Simulation summary

formula  space group  method  Cu magnetic moment [μ_B]  Mn magnetic moment [μ_B]  O magnetic moment [μ_B]
CuMnAsO6  P-31c  r2SCAN+U  -0.96  2.50  -0.15